DFT results

With r2SCAN, we obtain for SrAg2InSn (Imm2, no. 44) a plasma frequency of 4.65 eV, a rms Fermi velocity of 7.24 ×10⁵ m/s, a resistivity times mean free path of 18.2 ×10⁻¹⁶ Ω m², a lowest plasma frequency of 3.85 eV, a highest plasma frequency of 5.45 eV and a resistivity times mean free path along best axis of 15.3 ×10⁻¹⁶ Ω m².
Calculations on hcp Sc (P63/mmc) with r2SCAN yield a mean linear thermal expansion (100 K) of 6.3 ppm/K, a mean linear thermal expansion (200 K) of 9.1 ppm/K, a mean linear thermal expansion (300 K) of 9.9 ppm/K, a mean linear thermal expansion (400 K) of 10.2 ppm/K, a mean linear thermal expansion (500 K) of 10.4 ppm/K and a mean linear thermal expansion (700 K) of 10.7 ppm/K. Experiment gives it a linear thermal expansion coefficient of 10.2 10⁻⁶/K (α, close-packed hexagonal, polycrystal, 297 K).
Calculations on SrSn3Se4 (R-3m, no. 166) with r2SCAN+rVV10 yield a density of 5.63 g/cm³, an energy above competing phases of 66 meV/atom and a cohesive energy of 3.78 eV/atom.
Calculations on the (103) surface of CsK2Ag2H4I4F5 (P-42m) with r2SCAN yield a surface energy of 0.18 J/m².
With r2SCAN+U, we obtain for BaSiF6 (R-3m) a formation energy of -3.86 eV per atom. In the lab, it shows a formation enthalpy of -2894 kJ/mol (298 K).
Calculations on Cm2CF2 (P-3m1, no. 164) with r2SCAN yield an energy above hull of 0.0 meV/atom, a cohesive energy of 5.80 eV/atom, a density of 11.09 g/cm³, a net moment of 0.00 μB per formula unit and a formation energy with spin-orbit coupling of -2.388 eV/atom.
Calculations on SnO2 (Pnma) with PBEsol yield a lowest optical phonon at the zone centre (negative if imaginary) of 84.10 cm⁻¹.
Calculations on Ag6ZnGa (P4/mmm, no. 123) with PET-MAD-S 1.6 (machine-learned potential) yield a bulk modulus of 80 GPa.
Calculations on Sc4Co2PdZn (R-3m, no. 166) with r2SCAN yield a log moment slope with log volume of 1.30 and a hydrostatic bulk modulus of 97.3 GPa.
With r2SCAN+rVV10, we obtain for P2S3 (P2_1/c, no. 14) a layer thickness between outermost nuclei of 2.40 Å, a layer spacing in the crystal of 4.80 Å and a shortest contact between layers of 3.32 Å.
Calculations on BeZn4Te5 (R3m, no. 160) with HSE06 yield a computed widest gap near the Fermi level of 2.526 eV and a computed gap between filled and empty levels of 2.526 eV.
With r2SCAN, we obtain for Rb4SrPu3O12 (Im-3m, no. 229) an effective density of valence states at 300 K of 3.5e+19 per cm³, a distance to the next valence band of its spin of 0.26 eV and a distance to the valence top of the other spin of 1.22 eV.